{"compound": "VRh6In", "space_group": "P4/mmm", "method": "PBEsol", "cell volume V (Z = 1) [Å³]": 112.4}
{"compound": "KInSiSe2S", "space_group": "C2/m", "method": "r2SCAN+rVV10", "cell volume V [Å³]": 671.0, "number of atoms in the cell": 24, "volume per atom [Å³]": 27.96}
{"compound": "2H-LiNbSe2", "space_group": "P6_3/mmc", "method": "r2SCAN", "cell volume V [Å³]": 145.8, "number of formula units Z": 2, "volume per atom [Å³]": 18.23}
{"compound": "Ag2Bi2O2SSe", "space_group": "P4mm", "method": "rVV10", "cell volume V (8 atoms) [Å³]": 154.1}
{"compound": "Rb2MoCl4", "space_group": "I4/mmm", "method": "r2SCAN+rVV10", "cell volume V [Å³]": 870.0, "number of atoms in the cell": 28, "volume per atom [Å³]": 31.07}
{"compound": "TiAg", "space_group": "Pm-3m", "method": "HSE06", "cell volume V (2 atoms) [Å³]": 35.40}
{"compound": "TlInSe2 (thallium indium diselenide)", "space_group": "I4/mcm", "method": "LDA", "cell volume V (16 atoms) [Å³]": 412.7}
{"compound": "zincblende lithium iodide", "method": "PBEsol", "cell volume V [Å³]": 254.2, "number of formula units Z": 4}
{"compound": "Pt9Al", "space_group": "P-62m", "method": "r2SCAN", "cell volume V (30 atoms) [Å³]": 453.3, "volume per atom [Å³]": 15.11}
{"compound": "EuAu5", "space_group": "P6/mmm", "method": "PBEsol", "cell volume V (6 atoms) [Å³]": 121.7}
{"compound": "CdZn3O4", "space_group": "P1", "method": "MACE-MPA-0+D3(BJ) (machine-learned potential)", "cell volume V [Å³]": 105.2, "number of formula units Z": 1, "volume per atom [Å³]": 13.15}
{"compound": "NiRhAl2", "space_group": "P3m1", "method": "PBEsol", "cell volume V (Z = 1) [Å³]": 53.91}
{"compound": "Y4Cu4O4Se3S", "space_group": "I4mm", "method": "PBEsol", "cell volume V (Z = 2) [Å³]": 497.5}
{"compound": "Ti2FeCo2", "space_group": "Immm", "method": "PBEsol", "cell volume V [Å³]": 127.4, "number of formula units Z": 2}
{"compound": "Sb4GaNAs4", "space_group": "I-4", "method": "SG4", "cell volume V [Å³]": 456.8, "number of formula units Z": 2}
{"compound": "MgWN2", "space_group": "R3m", "method": "r2SCAN+rVV10", "cell volume V (hexagonal axes, 12 atoms) [Å³]": 116.6}
{"compound": "Ba5Cr2BiO10", "space_group": "I4/mmm", "method": "PBE+U", "cell volume V (Z = 2) [Å³]": 586.4}
{"compound": "Zr3Si3N8", "space_group": "R3", "method": "PET-OMat-S+D3(BJ) (machine-learned potential)", "cell volume V (hexagonal axes, 42 atoms) [Å³]": 491.9}
{"compound": "BaSrZnAl", "space_group": "R3m", "method": "r2SCAN", "cell volume V (hexagonal axes) [Å³]": 462.5, "number of formula units Z": 3}
{"compound": "Cu2ZnGeS2Se2", "space_group": "C2", "method": "HSE06", "cell volume V (16 atoms) [Å³]": 326.2}
{"compound": "Mg3Mn2Ge2Te7", "space_group": "P3m1", "method": "r2SCAN", "cell volume V (14 atoms) [Å³]": 439.9}
{"compound": "brucite magnesium dihydroxide", "space_group": "P-3m1", "method": "HSE06", "cell volume V (5 atoms) [Å³]": 41.40, "volume per atom [Å³]": 8.280}
{"compound": "MgLi2SiTe4", "space_group": "I-42m", "method": "r2SCAN", "cell volume V (Z = 2) [Å³]": 484.9}
{"compound": "B2 PdAl", "space_group": "Pm-3m", "method": "PET-MAD (a learned potential that was trained on r2SCAN), at its own relaxed structure and not DFT's", "cell volume V [Å³]": 28.42, "number of atoms in the cell": 2}